[PET-MAD-S 1.6 (machine-learned potential)] Mg6Sb2N in Fm-3m: volume of the unit cell (36 atoms) = 697.6 Å³
[MACE-MPA-0 (machine-learned potential)] BaTiS3 in Pm-3m: volume of the unit cell = 112.1 Å³, number of atoms in the cell = 5, volume per atom = 22.42 Å³